First-principles data

- orthorhombic NbNiRhIr (space group Pmmm, No. 47): r2SCAN meta-GGA Nb 4d orbital occupancy per atom 4.1, mean energy of the filled niobium 4d states measured from the Fermi level -3.67 eV, Ni 3d orbital occupancy per atom 8.7, mean energy of the filled nickel 3d states measured from the Fermi level -2.17 eV, Rh 4d orbital occupancy per atom 8.2, mean energy of the filled rhodium 4d states measured from the Fermi level -3.25 eV
- trigonal Y3HfAl8 (space group P3m1, No. 156): r2SCAN meta-GGA Y 4d orbital occupancy per atom 2.3, mean energy of the filled yttrium 4d states measured from the Fermi level -1.90 eV, Hf 5d orbital occupancy per atom 3.0, mean energy of the filled hafnium 5d states measured from the Fermi level -1.63 eV, Al 3p orbital occupancy per atom 2.2, mean energy of the filled aluminum 3p states measured from the Fermi level -3.25 eV
- orthorhombic Co2CuSnGe (space group Pmma, No. 51): r2SCAN meta-GGA Co 3d orbital occupancy per atom 8.0, mean energy of the filled cobalt 3d states measured from the Fermi level -1.89 eV, Cu 3d orbital occupancy per atom 9.7, mean energy of the filled copper 3d states measured from the Fermi level -3.30 eV, Sn 5s orbital occupancy per atom 1.4, mean energy of the filled tin 5s states measured from the Fermi level -8.24 eV
- orthorhombic LiCaGe (space group Pnma, No. 62): r2SCAN meta-GGA Ge 4s orbital occupancy per atom 1.7, mean energy of the filled germanium 4s states measured from the Fermi level -7.57 eV, Ge 4p orbital occupancy per atom 4.0, mean energy of the filled germanium 4p states measured from the Fermi level -1.14 eV
- orthorhombic Ag8SiS6 (space group Pmn2_1, No. 31): r2SCAN meta-GGA Ag 4d orbital occupancy per atom 9.8, band center ε_4d − E_VBM of occupied Ag states -3.53 eV, Si 3p orbital occupancy per atom 2.2, S 3p orbital occupancy per atom 4.8, band center ε_3p − E_VBM of occupied S states -3.28 eV
- monoclinic Y8Pd2Pt (space group C2/m, No. 12): r2SCAN meta-GGA Y 4d orbital occupancy per atom 2.0, mean energy of the filled yttrium 4d states measured from the Fermi level -1.50 eV, Pd 4d orbital occupancy per atom 9.2, mean energy of the filled palladium 4d states measured from the Fermi level -3.38 eV, Pt 5d orbital occupancy per atom 8.9, mean energy of the filled platinum 5d states measured from the Fermi level -3.69 eV
- orthorhombic YRhAl (space group Pnma, No. 62): r2SCAN meta-GGA Y 4d orbital occupancy per atom 2.0, mean energy of the filled yttrium 4d states measured from the Fermi level -2.51 eV, Rh 4d orbital occupancy per atom 8.5, mean energy of the filled rhodium 4d states measured from the Fermi level -2.65 eV, Al 3p orbital occupancy per atom 2.2, mean energy of the filled aluminum 3p states measured from the Fermi level -2.84 eV
- rhombohedral SrPd4CuSb2 (space group R-3m, No. 166): r2SCAN meta-GGA Sb 5p orbital occupancy per atom 3.6, mean energy of the filled antimony 5p states measured from the Fermi level -3.72 eV
- AlSbI6 (space group C2/m): r2SCAN+rVV10 Al 3p orbital occupancy per atom 1.7, Sb 5s orbital occupancy per atom 1.9, band center ε_5s − E_VBM of occupied Sb states -8.04 eV, Sb 5p orbital occupancy per atom 2.5, I 5p orbital occupancy per atom 5.2, band center ε_5p − E_VBM of occupied I states -1.56 eV
- hexagonal La3In (space group P6_3/mmc, No. 194): r2SCAN meta-GGA In 5p orbital occupancy per atom 2.1, mean energy of the filled indium 5p states measured from the Fermi level -1.37 eV
- monoclinic Zr2Pd3Zn2 (space group C2/m, No. 12): r2SCAN meta-GGA Zr 4d orbital occupancy per atom 3.1, mean energy of the filled zirconium 4d states measured from the Fermi level -2.44 eV, Pd 4d orbital occupancy per atom 9.3, mean energy of the filled palladium 4d states measured from the Fermi level -3.73 eV, Zn 3d orbital occupancy per atom 10, mean energy of the filled zinc 3d states measured from the Fermi level -7.44 eV
- orthorhombic YZnInTe3 (space group Pnma, No. 62): r2SCAN+rVV10 Y 4d orbital occupancy per atom 1.9, Zn 3d orbital occupancy per atom 10, band center ε_3d − E_VBM of occupied Zn states -7.42 eV, In 5s orbital occupancy per atom 1.9, band center ε_5s − E_VBM of occupied In states -3.49 eV, In 5p orbital occupancy per atom 1.1
- Zr3MnFe8 (space group R3m): r2SCAN meta-GGA Zr 4d orbital occupancy per atom 3.2, mean energy of the filled zirconium 4d states measured from the Fermi level -2.28 eV, Mn 3d orbital occupancy per atom 5.6, mean energy of the filled manganese 3d states measured from the Fermi level -2.30 eV, Fe 3d orbital occupancy per atom 6.8, mean energy of the filled iron 3d states measured from the Fermi level -2.39 eV
- BeZnSi2As4 (space group I-4): r2SCAN meta-GGA Zn 3d orbital occupancy per atom 10, band center ε_3d − E_VBM of occupied Zn states -6.88 eV, Si 3p orbital occupancy per atom 2.4, As 4s orbital occupancy per atom 1.5, band center ε_4s − E_VBM of occupied As states -11.15 eV, As 4p orbital occupancy per atom 3.8
- monoclinic Ba2PtSn (space group P2_1/m, No. 11): r2SCAN meta-GGA Ba 5p orbital occupancy per atom 6.0, mean energy of the filled barium 5p states measured from the Fermi level -14.29 eV, Pt 5d orbital occupancy per atom 9.4, mean energy of the filled platinum 5d states measured from the Fermi level -2.92 eV, Sn 5s orbital occupancy per atom 1.6, mean energy of the filled tin 5s states measured from the Fermi level -7.35 eV
- monoclinic YGeF7 (space group P2_1/c, No. 14): r2SCAN meta-GGA Y 4d orbital occupancy per atom 0.9, band center ε_4d − E_VBM of occupied Y states -2.40 eV, Ge 4s orbital occupancy per atom 0.5, band center ε_4s − E_VBM of occupied Ge states -6.83 eV, Ge 4p orbital occupancy per atom 0.7, band center ε_4p − E_VBM of occupied Ge states -4.10 eV
- olivine-type NaHoGeO4: r2SCAN meta-GGA O 2p orbital occupancy per atom 5.0, band center ε_2p − E_VBM of occupied O states -1.63 eV
- La3PdO (space group Pnma): r2SCAN meta-GGA La 5d orbital occupancy per atom 2.0, mean energy of the filled lanthanum 5d states measured from the Fermi level -1.78 eV, La 4f orbital occupancy per atom 0.2, mean energy of the filled lanthanum 4f states measured from the Fermi level -2.28 eV, Pd 4d orbital occupancy per atom 9.1, mean energy of the filled palladium 4d states measured from the Fermi level -3.50 eV
- monoclinic Cs3SbS4·H2O (space group P2_1/c, No. 14): r2SCAN+rVV10 Cs 5p orbital occupancy per atom 6.0, band center ε_5p − E_VBM of occupied Cs states -7.21 eV, Sb 5s orbital occupancy per atom 1.3, band center ε_5s − E_VBM of occupied Sb states -10.09 eV, Sb 5p orbital occupancy per atom 2.5, band center ε_5p − E_VBM of occupied Sb states -5.32 eV
- Hf3Co6Ga2 (space group Im-3m): r2SCAN meta-GGA Hf 5d orbital occupancy per atom 3.1, mean energy of the filled hafnium 5d states measured from the Fermi level -2.49 eV, Co 3d orbital occupancy per atom 7.8, mean energy of the filled cobalt 3d states measured from the Fermi level -2.40 eV, Ga 4s orbital occupancy per atom 1.2, mean energy of the filled gallium 4s states measured from the Fermi level -7.67 eV
- tetragonal BiGaCrO6 (space group P4_2nm, No. 102): r2SCAN meta-GGA Ga 4p orbital occupancy per atom 0.7, band center ε_4p − E_VBM of occupied Ga states -4.37 eV, Cr 3d orbital occupancy per atom 3.9, band center ε_3d − E_VBM of occupied Cr states -2.95 eV, O 2p orbital occupancy per atom 4.9, band center ε_2p − E_VBM of occupied O states -3.06 eV
- monoclinic Zr2Ru4Ga3 (space group C2/m, No. 12): r2SCAN meta-GGA Zr 4d orbital occupancy per atom 2.9, mean energy of the filled zirconium 4d states measured from the Fermi level -2.94 eV, Ru 4d orbital occupancy per atom 7.4, mean energy of the filled ruthenium 4d states measured from the Fermi level -2.56 eV, Ga 4s orbital occupancy per atom 1.0, mean energy of the filled gallium 4s states measured from the Fermi level -7.51 eV
- tetragonal La2CoInSn (space group P4/mmm, No. 123): r2SCAN meta-GGA Sn 5p orbital occupancy per atom 2.9, mean energy of the filled tin 5p states measured from the Fermi level -1.33 eV
- monoclinic CaLa5Te6 (space group C2/m, No. 12): r2SCAN+rVV10 La 5d orbital occupancy per atom 2.2, La 4f orbital occupancy per atom 0.2, mean energy of the filled lanthanum 4f states measured from the Fermi level -2.08 eV, Te 5s orbital occupancy per atom 1.6, mean energy of the filled tellurium 5s states measured from the Fermi level -12.26 eV, Te 5p orbital occupancy per atom 4.5
- hexagonal ordered SnTa0.5Nb0.5Se2 (space group P-6m2, No. 187): r2SCAN meta-GGA Sn 5s orbital occupancy per atom 1.8, mean energy of the filled tin 5s states measured from the Fermi level -6.55 eV, Sn 5p orbital occupancy per atom 2.1, mean energy of the filled tin 5p states measured from the Fermi level -3.14 eV, Ta 5d orbital occupancy per atom 4.0, mean energy of the filled tantalum 5d states measured from the Fermi level -2.86 eV
- Na2Nb4O11 (space group R-3c): r2SCAN meta-GGA Nb 4d orbital occupancy per atom 2.5, band center ε_4d − E_VBM of occupied Nb states -3.67 eV, O 2p orbital occupancy per atom 4.9, band center ε_2p − E_VBM of occupied O states -2.21 eV
- tetragonal Ni2PtAl3 (space group P4/mmm, No. 123): r2SCAN meta-GGA Ni 3d orbital occupancy per atom 9.0, mean energy of the filled nickel 3d states measured from the Fermi level -2.37 eV, Pt 5d orbital occupancy per atom 9.1, mean energy of the filled platinum 5d states measured from the Fermi level -4.59 eV, Al 3p orbital occupancy per atom 2.3, mean energy of the filled aluminum 3p states measured from the Fermi level -4.84 eV
- La5RuIn2 (space group Pbam): r2SCAN meta-GGA La 5d orbital occupancy per atom 2.1, mean energy of the filled lanthanum 5d states measured from the Fermi level -1.37 eV, La 4f orbital occupancy per atom 0.1, mean energy of the filled lanthanum 4f states measured from the Fermi level -1.23 eV, Ru 4d orbital occupancy per atom 7.4, mean energy of the filled ruthenium 4d states measured from the Fermi level -2.06 eV
- MgCuIn (space group P-62m): r2SCAN meta-GGA Cu 3d orbital occupancy per atom 9.8, mean energy of the filled copper 3d states measured from the Fermi level -3.30 eV, In 5s orbital occupancy per atom 1.4, mean energy of the filled indium 5s states measured from the Fermi level -5.80 eV, In 5p orbital occupancy per atom 3.0, mean energy of the filled indium 5p states measured from the Fermi level -3.17 eV
- monoclinic CrFe3As4 (space group Pm, No. 6): r2SCAN meta-GGA As 4p orbital occupancy per atom 3.7, mean energy of the filled arsenic 4p states measured from the Fermi level -4.15 eV
- trigonal Au6GeBi2 (space group P-3m1, No. 164): r2SCAN meta-GGA Bi 6s orbital occupancy per atom 2.0, mean energy of the filled bismuth 6s states measured from the Fermi level -11.15 eV, Bi 6p orbital occupancy per atom 3.1, mean energy of the filled bismuth 6p states measured from the Fermi level -3.71 eV
- PtSi3As2 (space group P1): r2SCAN meta-GGA Pt 5d orbital occupancy per atom 8.8, band center ε_5d − E_VBM of occupied Pt states -4.41 eV, Si 3p orbital occupancy per atom 2.6, band center ε_3p − E_VBM of occupied Si states -4.01 eV, As 4s orbital occupancy per atom 1.6, band center ε_4s − E_VBM of occupied As states -11.44 eV